Calculations on Ba$_{2}$ScAlTe$_{5}$ (Cmc2$_{1}$, orthorhombic) with r2SCAN+rVV10 shifted to the HSE06 gap yield a calculated onset energy in excess of the band gap E$_{g}$ of 0.40 eV, an optical absorption edge at 10 μm⁻¹ (direct transitions only) of 2.76 eV, a direct optical absorption coefficient α at λ = 589 nm of 1.4 per μm and an ideal solar cell efficiency for a 0.5 μm thick absorber with direct absorption only of 17.2 %. Calculations on ScMnPdPt (Pmmm, orthorhombic) with r2SCAN yield a platinum 5d occupation number per atom of 9.0 and a normalized first moment of the occupied Pt 5d projected density of states about E$_{F}$ of -3.89 eV. With r2SCAN, we obtain for Cu$_{5}$Al$_{2}$Si (I4/mmm, tetragonal) an imaginary part of the interband dielectric function at 3 eV of 13 and an imaginary part of the interband dielectric function at 5 eV of 7.6. Calculations on Ge(110) grown on Ga$_{2}$AsP(112) [zincblende (110)], coincidence cell 2 with r2SCAN+rVV10 with HSE06 band edges (remark: not checked against measurements) yield a barrier height for holes going from Ge to Ga$_{2}$AsP of 0.85 eV. Calculations on AgNb$_{3}$Se$_{6}$ (P6$_{3}$/mcm, hexagonal) with r2SCAN yield an average QTAIM charge of Ag of 0.47 e, an average QTAIM charge of Nb of 1.49 e and an average QTAIM charge of Se of -0.82 e. With r2SCAN, we obtain for TiTaNbPd (F-43m) an average QTAIM charge of Ti of 1.22 e, an average QTAIM charge of Ta of 0.52 e, an average QTAIM charge of Nb of -0.26 e and an average QTAIM charge of Pd of -1.48 e. Calculations on YOF(0001) grown on CuCl(111)A with r2SCAN+rVV10 with HSE06 band edges yield a barrier height for holes going from YOF to CuCl of -2.19 eV and a barrier height for electrons going from CuCl to YOF of 2.10 eV. With r2SCAN, we obtain for Ca$_{2}$Rh$_{3}$PdAs$_{4}$ (P$\bar{4}$m2, tetragonal) a mean atoms-in-molecules (AIM) basin volume for Ca of 13.6 Å^3, a mean atoms-in-molecules (AIM) basin volume for Rh of 19.6 Å^3, a mean atoms-in-molecules (AIM) basin volume for Pd of 19.3 Å^3 and a mean atoms-in-molecules (AIM) basin volume for As of 19.3 Å^3. Calculations on Ti$_{5}$Co$_{6}$Ga (Immm, orthorhombic) with r2SCAN yield a Ti 3d partial density of states at the Fermi level per eV per Ti atom of 0.59, a Co 3d partial density of states at the Fermi level per eV per Co atom of 0.17, a Ga 4s partial density of states at the Fermi level per eV per Ga atom of 0.015 and a Ga 4p partial density of states at the Fermi level per eV per Ga atom of 0.20. Calculations on NaLiWF$_{6}$ (C2/c, monoclinic) with r2SCAN+U yield a b-axis electron effective mass of 20 m₀. Calculations on MgZn$_{2}$P$_{2}$ (P$\bar{3}$m1, trigonal) with ensemble Monte Carlo (on r2SCAN's valleys corrected by HSE06) (remark: with couplings borrowed from higher states) yield a percentage fall in electron velocity from its maximum on doubling the field of 27 %, an electron v$_{d}$,max of 1.33 10⁷ cm/s, a field required for 90% of maximum electron velocity of 69 kV/cm, a μ$_{e}$ along the field (Monte Carlo) of 280 cm² V⁻¹ s⁻¹, a field strength at which the electron drift velocity v$_{d}$ peaks of 98 kV/cm and an average electron energy at 100 kV/cm of 0.267 eV. With r2SCAN, we obtain for Ti6MnSb2 (P-62m) a titanium 3d occupation number per atom of 3.0, a normalized first moment of the occupied Ti 3d projected density of states about E$_{F}$ of -1.50 eV, a manganese 3d occupation number per atom of 5.8, a normalized first moment of the occupied Mn 3d projected density of states about E$_{F}$ of -2.35 eV, an antimony 5s occupation number per atom of 1.5 and a normalized first moment of the occupied Sb 5s projected density of states about E$_{F}$ of -10.48 eV. Calculations on the (11-20) surface of IrRhCoCu (P3m1) (6.6 Å film) with r2SCAN (remark: doubtful) yield a vacuum work function of 4.52 eV. With r2SCAN, we obtain for Y$_{6}$As$_{2}$PS$_{3}$ (C2/m, monoclinic) an imaginary part of the interband dielectric function at 3 eV of 5.4 and an imaginary part of the interband dielectric function at 5 eV of 7.4. Calculations on BaAu$_{2}$Sn$_{2}$ (I4/mmm, tetragonal) with PET-OMAD-S (machine-learned potential) yield a bulk modulus B$_{0}$ of 63 GPa. Calculations on Y$_{6}$RhAl$_{2}$ (P$\bar{6}$2m, hexagonal) with r2SCAN yield a Rh atomic magnetic moment μ(Rh) of 0.06 μB and an Al atomic magnetic moment μ(Al) of -0.10 μB. Calculations on Y$_{2}$FeC (Immm, orthorhombic) (without spin polarization) with r2SCAN yield an electronic DOS in a window of about ±0.4 eV centered on the Fermi energy of 0.791 states/eV per atom and a ΔE relative to the FM-initialized calculation of 350.4 meV per Fe atom. Calculations on a film of Na$_{2}$HgO$_{2}$(110) on AgInS$_{2}$(110) with r2SCAN+rVV10 yield a work of separation (WoS) of 0.587 J/m^2, a shortest interfacial contact distance of 2.13 angstrom and a potential step due to the interface dipole of -1.96 eV. With r2SCAN+rVV10, we obtain for AgZnInTe$_{3}$ (Cm, monoclinic) a centroid of the Ag-projected phonon DOS of 81 cm-1, a centroid of the Zn-projected phonon DOS of 134 cm-1, a centroid of the In-projected phonon DOS of 116 cm-1 and a centroid of the Te-projected phonon DOS of 110 cm-1. With HSE06, we obtain for a $\mathrm{Zr_{Lu}}$ center in LuTaO$_{4}$ (lutetium tantalate) (I4$_{1}$/a, tetragonal) a (+/0) thermodynamic transition level above the valence band edge of 5.27 eV, a (+/0) thermodynamic transition level below the conduction band edge of 0.74 eV, a (0/-) thermodynamic transition level above the valence band edge of 5.79 eV and a (0/-) thermodynamic transition level below the conduction band edge of 0.22 eV. Calculations on Ni$_{8}$Si$_{2}$As (Immm, orthorhombic) with r2SCAN yield a real part of the dielectric function at 633 nm of -8.2 and an Im(ε) at 633 nm of 16. Calculations on electrons in BaLaCuTeSe2 (Cmcm) with HSE06+SOC yield a largest ratio of power factor to scattering time at 300 K of 3.6 ×10¹⁰ W/(m K² s), a largest ratio of power factor to scattering time at 600 K of 9.8 ×10¹⁰ W/(m K² s) and a largest ratio of power factor to scattering time at 900 K of 17 ×10¹⁰ W/(m K² s). With r2SCAN, we obtain for Ag$_{5}$Ge (Cmmm, orthorhombic) an elastic stiffness constant C$_{44}$ of 42.1 GPa, an elastic stiffness constant C$_{55}$ of 32.8 GPa and an elastic stiffness constant C$_{66}$ of 37.3 GPa. Calculations on Zr$_{2}$BBr$_{2}$ (R$\bar{3}$m, rhombohedral) with r2SCAN+rVV10 yield a B quadrupolar coupling magnitude of 0.060 MHz, a highest zero-field quadrupole resonance frequency of the B nuclei of 0.030 MHz, a bromine electric field gradient (V$_{zz}$) of 4.98 ×10²¹ V/m², a η$_{Q}$(Br) of 0.00, a Br quadrupolar coupling magnitude of 37.2 MHz and a highest zero-field quadrupole resonance frequency of the Br nuclei of 18.6 MHz. Calculations on amorphous Al42Mg24Hf22Y12 oxide with r2SCAN+rVV10 (remark: a learned potential made the glass; this method failed its lab check; its conductivities tend to be low) yield a κ$_{AF}$(300 K) of 1.01 W/m-K and a thermal diffusivity a (T = 300 K) of 0.397 mm²/s. Calculations on PbBi$_{2}$TeO$_{8}$ (Cmmm, orthorhombic) with r2SCAN yield a formation energy of -1.10 eV per atom. With HSE06, we obtain for LaBiO$_{2}$S (P3m1, trigonal) a calculated band gap of 3.47 eV. With PBEsol, we obtain for TiNb$_{2}$Mn$_{3}$ (P4/mmm, tetragonal) a net spin moment of 0.04 μ_B/atom. With r2SCAN+rVV10, we obtain for AuTe2I (Pmma) a plasmonic figure of merit −ε′/ε″ at 633 nm of 0.03, a fraction of incident sunlight absorbed by an opaque specimen of 50 %, a visible light transmittance of a 10 nm film of 33 %, a spectral extent of optical hyperbolicity of 0.00 eV and a mean imaginary part of the interband dielectric function from 800 to 2500 nm of 21. With r2SCAN, we obtain for Rb$_{2}$Pb(OH)$_{6}$ (R$\bar{3}$, rhombohedral) an oxygen 2p occupation number per atom of 5.0, an occupied O 2p band center relative to the valence band maximum of -1.80 eV, a hydrogen 1s occupation number per atom of 0.3 and an occupied H 1s band center relative to the valence band maximum of -4.56 eV. With r2SCAN+rVV10, we obtain for C4H12AgNS5 (Cc) an effective mass of electrons of 2.20 m₀. Calculations on Ca$_{2}$BiVO$_{6}$ (Cmc2$_{1}$, orthorhombic) with r2SCAN yield a Frohlich coupling strength for holes of 7.75 and a ⟨ħω_LO⟩ of 54 meV.